yttrium tungsten oxide (YWO4) (Cmmm) by MACE-MPA-0 (machine-learned potential) -> average volume per atom 14 Å³ per atom
C12H14AgN3O3S (Pc) by r2SCAN+rVV10 -> pressure coefficient of the band gap dE_g/dP -69.7 meV/GPa, computed volume deformation potential of the band gap a_V 1.23 eV, computed change in the smallest direct energy gap per unit volumetric strain 1.23 eV, bulk modulus −V(∂P/∂V) 17.7 GPa
titanium tantalum antimonide (Ti2TaSb) (P4/mmm), (110) slab, 7.3 Å thick by SevenNet-0 (machine-learned potential) -> γ_surf 1.2 J/m^2
rhombohedral BaTiO3 (R3m), Co on Ba's site by r2SCAN with HSE06 band edges -> ZPL (e⁻ capture at q = +1) 2.43 eV, structural relaxation energy after a defect of charge +1 captures an electron 0.94 eV, ⟨ħω⟩ (e⁻ capture, initial q = +1) 65 meV, lower-bound Huang-Rhys factor for capture of an electron by the defect with charge +1 14.5
Na3UI2Cl6 (C2/m) by hybrid DFT (HSE06) -> computed direct band gap 1.75 eV
barium samarium platinum oxide (BaSm2PtO5) (P4/mbm), platinum-on-barium antisite (Pt(Ba)), under the most favorable growth conditions for the defect by r2SCAN with HSE06 band edges -> defect formation enthalpy with the Fermi energy at midgap 3.04 eV
NbGeSb (Pnma) by DFT (r2SCAN) -> ρ 8.28 g/cm3, E_compound − E_competing phases 35 meV/atom, cohesive energy 4.62 eV per atom, Fermi-level density of states 0.17 per eV per atom
Hf2Ge0.75Ga0.25 (I4/mcm), random alloy by DFT (r2SCAN) -> average first-neighbour Hf–Ge interatomic distance 2.83 angstrom, average first-neighbour Hf–Ga interatomic distance 2.84 angstrom, average NN distance d(Ge–Ge) 2.65 angstrom, average first-neighbour Ge–Ga interatomic distance 2.62 angstrom, average NN distance d(Ga–Ga) 2.59 angstrom
calcium manganese palladium arsenide (CaMnPdAs2) (I-4m2) by DFT (r2SCAN) -> ⟨ε_2^inter⟩ (800–2500 nm) 20
CrSe2 (P-3m1) by DFT (LDA) -> total magnetic moment per atom 0.7 μB/atom
Cl3 O6 Pr3 U1 (P6_3/m) by DFT (r2SCAN) -> per-atom electron population of the occupied Pr(5d) states 1.2, mean energy of the filled praseodymium 5d states measured from the valence band edge -3.14 eV, per-atom electron population of the occupied U(6d) states 1.7, mean energy of the filled uranium 6d states measured from the valence band edge -3.88 eV, per-atom electron population of the occupied U(5f) states 2.4, mean energy of the filled uranium 5f states measured from the valence band edge -2.37 eV
F-43m GaAs(110) on Pmc21 ScAlN2(110) [wurtzite (10-10)] by r2SCAN+rVV10 with HSE06 band edges -> valence band offset of GaAs with respect to ScAlN2 1.83 eV, conduction band offset of GaAs with respect to ScAlN2 -1.07 eV
Cs4Ge3Si (P-43n), temperature: 300 by DFT (r2SCAN) -> c-axis κ_lat at 300 K from first-principles Boltzmann transport (r²SCAN) 0.34 W/m·K
V4W5 (C2/m) by DFT (r2SCAN) -> vanadium 3d density of states at the Fermi energy per eV per vanadium atom 0.82, tungsten 5d density of states at the Fermi energy per eV per tungsten atom 0.36
Bi1 Sb1 Te3 (R3m), p-type conduction by r2SCAN + spin-orbit coupling (remark: The undoped crystal's own electrons and holes change the coefficient by 10 μV/K or more up to 10¹⁹ per cm³ at 300 K, up to 10²⁰ at 600 K and up to 10²⁰ at 900 K, and the second set's often at heavier doping and lower temperature too. Those values hang on the gap, and on giving electrons and holes the same relaxation time. r2SCAN usually makes a gap too narrow. HSE06 gives these bands a gap of 0.06 eV) -> peak τ-scaled power factor σS²/τ at 300 K 16 ×10¹⁰ W/(m K² s), peak τ-scaled power factor σS²/τ at 600 K 36 ×10¹⁰ W/(m K² s), peak τ-scaled power factor σS²/τ at 900 K 62 ×10¹⁰ W/(m K² s)
CmSCl (P2_1/c) by r2SCAN+rVV10 -> E_above_hull 7 meV/atom, cohesive energy 5.28 eV per atom, ρ 6.74 g/cm3, total magnetic moment 0.00 μB per formula unit, spin-orbit-corrected formation energy per atom -2.408 eV per atom
ordered Mn2Se2.5S0.5 (C2/m) by hybrid DFT (HSE06) -> computed bandgap E_g for a single spin orientation 1.53 eV
GeS1−xSex (x = 0.75) (Pnma), chemically disordered alloy by r2SCAN+rVV10 -> ΔH_mix 3.4 meV/atom, Ω (regular solution model) 0.036 eV per shared site, ρ 5.03 g/cm3, deviation from Vegard's law, (V − V_Vegard)/V_Vegard 0.4 %
Ba3Au2Al3 (Cmcm) by DFT (r2SCAN) -> Fermi-level DOS including spin-orbit effects 0.61 per eV per atom
amorphous 43.9Nb2O5-56.1SiO2 (mol%) by r2SCAN+rVV10 (remark: a learned potential made the glass; the cells have voids) -> specific heat capacity in the harmonic approximation at 500 K 0.664 kJ/(kg K), specific heat capacity in the harmonic approximation at 600 K 0.696 kJ/(kg K)
A15 V3Ge (Pm-3n), +1.5% strain applied along the [110] axis by rSCAN -> computed band gap 0.0 eV [lab value: unstrained V3Ge (A15, Pm-3n): band gap 0 eV (a metal, no gap)]
tin telluride (SnTe) (Pnma), 300 K by r2SCAN+rVV10 -> lattice thermal conductivity κ_L 1.4 W/m·K, lattice thermal conductivity κ_l in the absence of isotopic disorder 1.4 W/m·K, κ_ph with boundary scattering for 100 nm grains 1.2 W/m·K, lattice contribution to the thermal diffusivity 1.1 mm²/s, volumetric heat capacity at constant volume 1.26 MJ/(m³ K), heat-capacity-weighted anharmonic phonon linewidth as a percentage of frequency 1.9 [lab value: SnTe (Fm-3m): thermal conductivity 9.1 W/(m K) (300 K)]
tantalum rhenium cobalt boride (Ta3Re3Co2B) (P-62m), (11-21) slab by DFT (r2SCAN) -> γ_surf 3.0 J/m^2
Al2 As4 Cu4 Ga2 Mg1 O20 (P1) by r2SCAN+U -> unscreened plasma frequency 0.18 eV, root-mean-square Fermi velocity 0.20 ×10⁵ m/s, resistivity–mean free path product (ρλ) 348 ×10⁻¹⁶ Ω m², lowest free-carrier plasma energy 0.12 eV, maximum plasma frequency 0.24 eV, ρλ product along the best axis 209 ×10⁻¹⁶ Ω m²